Calculated properties

At the r2SCAN level, MnFe5Pt2Ni8 (No. 1) (remark: another spin order may be lower) shows a net magnetic moment of 24.84 μB per formula unit.

At the r2SCAN+rVV10 level, Tl2Sn2S3 (C2/c) shows a total magnetic moment per formula unit of 0.00 μB.

At the rev-vdW-DF2 level, Pr2OBr2 (No. 115) (remark: 4f moments left out) shows a magnetic moment per formula unit of 0.00 μB.

At the AM05 level, VPb2 (P6222) (remark: not the ground state) shows a net moment per formula unit of 2.79 μB.

According to r2SCAN, PbSiO4 (No. 82) has a net magnetic moment of 0.00 μB/formula unit.

At the r2SCAN+U level, K3CdNp2O9 (No. 156) shows a net magnetic moment of 0.00 μB per formula unit.

At the r2SCAN+rVV10 level, ScIn2S4 (No. 164) shows a magnetic moment of 0.00 μB per formula unit.

According to PBEsol, Ca3N (P63/mcm) has a magnetic moment of 0.00 μB per formula unit.

At the r2SCAN+rVV10 level, Ca4PbTe5 (No. 166) shows a magnetic moment of 0.00 μB/formula unit.

According to HSE06, Eu2H3Br (No. 164) has a net moment per formula unit of 14.00 μB.

According to PBEsol, MoCo (P21/m) (remark: the magnetic order is undecided) has a net moment per formula unit of 0.00 μB.

According to r2SCAN, Ca6As (R-3m) has a net moment per formula unit of 0.86 μB.